Simulation summary

cubic perovskite lanthanum aluminate was studied in r²SCAN shifted to the HSE06 gap, where its onset of direct absorption at 10 per μm equals 5.93 eV, its direct absorption at 589 nm equals 0.00 per μm and its efficiency of an ideal solar cell 0.5 μm thick by direct absorption equals 0.0 %.
A configurationally random alloy of AgIn0.5Ga0.5Se2 (I-42d) was studied in r²SCAN+rVV10, where its mixing energy equals 2.9 meV/atom, its interaction parameter equals 0.046 eV per shared site, its density equals 5.72 g/cm³ and its volume above Vegard's law equals -0.1 %.
Within r²SCAN+U, cavoite (CaV3O7) is found to have a net moment of 0.00 μB per atom.
Within DFT-PBEsol, BaSrBiTaO6 (Cm) is found to have a lowest optical phonon at the zone centre (negative if imaginary) of -31.45 cm⁻¹.
the lutetium scandium telluride LuScTe (P4/nmm) was studied in SOGGA, where its density of states within about 0.2 eV of the Fermi level equals 0.838 states/eV per atom.
Within DFT (r2SCAN), the rubidium copper hydride RbCuH2 (Fddd) is found to have a mean electron mass of 0.43 electron masses.
Within r²SCAN+rVV10, KAg2PuCl6 (R-3) is found to have a distance to the next valence band of its spin of 0.14 eV and a distance to the valence top of the other spin of 1.34 eV.
BaZn(CN2)2 (Pbca) (temperature: 300 K) was studied in DFT (r2SCAN), where its isochoric heat capacity equals 1.86 MJ/(m³ K).
Within r²SCAN+U, at the ground state's structure, SrSeO3 (strontium selenite) (P2_1/m) is found to have an estimated depth of Ce³⁺'s 5d level below the conduction band of 0.42 eV.
non-crystalline In0.62Zn0.24Al0.09Ga0.05O1.38 was studied in r²SCAN+rVV10 (remark: a learned potential made the glass), where its density equals 6.331 g/cm³, its Young's modulus equals 108.467 GPa, its mean coordination of the cations equals 5.127, its mean bond length equals 2.083 Å and its formation energy equals -1.879 eV/atom.
Ga6P2AsSb3 (P3m1) (ε_[0001] = +2.4%, uniaxial) was studied in GAM, where its lowest optical phonon at the zone centre (negative if imaginary) equals 31.10 cm⁻¹.
Within r²SCAN with HSE06 band edges, a magnesium-site vacancy in magnesium niobium oxide Mg3Nb2O8 (Cmce) (atomic position 8e: 0.25, 0.13, 0.25) is found to have a transition level above valence band (-1/-2) of 1.68 eV and a transition level below conduction band (-1/-2) of 4.44 eV.
A neutral silicon-site vacancy (site 2 of 2) in ZrSi3O8 (Cmmm) (pure-element reservoirs, 24-atom supercell) was studied in DFT (r2SCAN), where its defect formation energy equals 12.78 eV.
BaB2S4 (Cc) was studied in r²SCAN+rVV10, where its shear modulus equals 20 GPa and its Young's modulus equals 50 GPa.
the Y-Ag-Ga compound YAg2Ga2 (I4/mmm) was studied in WC, where its density of states within about 0.2 eV of the Fermi level equals 0.535 states/eV per atom.
Ti2IrPdCu2Ga2 (P-4m2) was studied in DFT (r2SCAN), where its elastic constant (C11) equals 266 GPa, its elastic constant (C12) equals 93.6 GPa, its elastic constant (C13) equals 173 GPa, its elastic constant (C33) equals 180 GPa, its elastic constant (C44) equals 79.8 GPa and its elastic constant (C66) equals 6.1 GPa.
Within r²SCAN with HSE06 band edges, C on N's site in w-BN (P63mc) (in the growth that favours it most) is found to have a formation energy with Fermi level at valence band top (charge +1) of 2.74 eV, a formation energy with Fermi level at valence band top (charge 0) of 2.34 eV and a formation energy with Fermi level at valence band top (charge -1) of 3.52 eV.
Within DFT (r2SCAN), GeRu2O5 (P-1) (spin-paired calculation) is found to have a density of 6.65 g/cm³ and a cohesive energy of 4.99 eV/atom.
Within DFT-PBEsol, the Ni-Pt-Zn compound NiPt5Zn4 (P4/mmm) is found to have a bulk modulus of 211 GPa.
An aluminum dopant on a beryllium site in francium beryllium selenide Fr2BeSe2 (Ibam) (1/6 substitution) was studied in hybrid DFT (HSE06), where its calculated widest gap near the Fermi level equals 2.454 eV and its calculated gap between filled and empty levels equals 0.000 eV.
Palladium dissolved at low concentration in strontium aluminum germanide Sr3Al2Ge2 (Immm) was studied in DFT (r2SCAN) (remark: it replaces Al), where its heat of solution at saturation equals 0.68 eV and its change of volume equals 0.1 Å³ per solute atom.
Within r²SCAN+SOC, positive charge carriers (holes) in AgAlGeSe4 (I-4) is found to have a highest power factor over relaxation time (300 K) of 30 ×10¹⁰ W/(m K² s), a highest power factor over relaxation time (600 K) of 43 ×10¹⁰ W/(m K² s) and a highest power factor over relaxation time (900 K) of 45 ×10¹⁰ W/(m K² s).
Within DFT (r2SCAN), the Ca-In-Sn compound CaIn15Sn4 (P4/mmm) is found to have a states at the Fermi level of 0.44 per eV per atom.
a-Co0.55B0.22Hf0.18Sc0.05 was studied in DFT (r2SCAN) (remark: a learned potential made the glass), where its density equals 9.71 g/cm³.